Compound	Space group	Method	R2SCAN gap with the coupling [eV]
Cl9 Cs3 In2	R-3c	r²SCAN + SOC	4.13
C10H16N4O2	P-1	r²SCAN + SOC	4.43
C6H4N4O2Zn	P212121	r²SCAN + SOC	3.34
Cd3 F10 Tl4	I4/mmm	r²SCAN + SOC	3.99
C8H10N4O2	P21/c	r²SCAN + SOC	2.56
Ce1 Rb1 Sc1 Se5	Cmcm	r²SCAN + SOC	0.35
HgC3NH4Br2	P-1	r²SCAN + SOC	2.83
Tl3Ga9O2S13	P-6	r²SCAN + SOC	2.32
RbIrPbH6	P3m1	r²SCAN + SOC	2.10
CaLa2GeO6	R-3	r²SCAN + SOC	4.84
Co2 Sb2 Ta1 Y1	Pmn21	r²SCAN + SOC	1.02
Cu1 Nb1 S2	P63/mmc	r²SCAN + SOC	0.14